At the r²SCAN level, Ga in place of Si at the interface of Er3Si5(11-21) on Si(001) (1.69×10¹⁴ per cm²) (remark: an idealized interface; this method failed its lab check) shows a segregation energy (from the interior of Si) of -1.03 eV, a segregation energy (from the interior of Er3Si5) of -0.09 eV, a partition energy (inside Er3Si5 less inside Si) of -0.94 eV and a shift of the electron barrier (doped less clean) of -0.03 eV.

At the HSE06 level, tin sitting on aluminum or gallium sites where the Al0.5Ga0.5As layer meets the underlying GaAs(001) (1.56 x 10^14 cm^-2) shows a segregation energy (from the interior of GaAs) of -0.06 eV, a segregation energy (from the interior of Al0.5Ga0.5As) of 0.03 eV and a partition energy (inside Al0.5Ga0.5As less inside GaAs) of -0.09 eV.